Computed values

[r²SCAN] Ge3P4 (P-43m, no. 215), temperature: 300: κL along the highest-κ direction at 300 K (r2SCAN, BTE) = 24.60 W/(m·K), average LTC at 300 K excluding isotope scattering, from r2SCAN Boltzmann transport calculations = 29.91 W/(m·K), relative weight of four-phonon processes in the scattering of heat-conducting phonons at 300 K (r2SCAN Boltzmann transport) = 6.8 %, mean free path above which phonons carry half of the heat at 300 K (Boltzmann transport, r²SCAN) = 104.8 nm, lattice contribution to the thermal conductivity along a at 300 K (Boltzmann transport, r2SCAN functional) = 24.60 W/(m·K), κph(300 K) parallel to b from the Peierls–Boltzmann equation at the r²SCAN level = 24.60 W/(m·K)
[r²SCAN] yttrium gallium silicide Y2GaSi (P21/m, no. 11): elastic modulus c46 = 12.7 GPa
[r²SCAN+U] cobalt manganese oxide CoMn4O8 (C2/m, no. 12): rms vibrational amplitude of cobalt along a single axis at T = 0 K = 0.034 Å, rms vibrational amplitude of manganese along a single axis at T = 0 K = 0.039 Å, rms vibrational amplitude of oxygen along a single axis at T = 0 K = 0.051 Å
[r²SCAN] MnAuSb (F-43m), (100) surface, ending in half a plane of Au over MnSb: surface energy σ = 0.66 J/m^2
[mBEEF] HfTiPdCu intermetallic (P4mm, no. 99): volume = 15.8 A^3/atom
[r²SCAN+rVV10] Gd3Te2Se2 (C2/m, no. 12): nearest-neighbour bond length d(Gd–Se) = 2.84 Å, nearest-neighbour bond length d(Gd–Te) = 3.09 Å
[HSE] barium strontium oxide BaSr3O3 (Imm2, no. 44), (001)-plane biaxial strain: -1%: calculated Eg = 0.66 eV
[r²SCAN+rVV10 with HSE06 band edges] AgIn3P2Te2 (P-4m2), P on Te's site, in the growth that favours it most: formation energy in the 0 charge state with the Fermi level at the valence band maximum = 0.37 eV, formation energy in the -1 charge state with the Fermi level at the valence band maximum = 1.00 eV